Computed values

| Compound | Symmetry | Theory | Result |
|---|---|---|---|
| PrCo2As2 | I4/mmm | r2SCAN meta-GGA | unit cell volume (Z = 2) 167.9 Å³ |
| alpha-lithia | - | PET-OMat-S (machine-learned potential) | unit cell volume (Z = 4) 99.05 Å³ |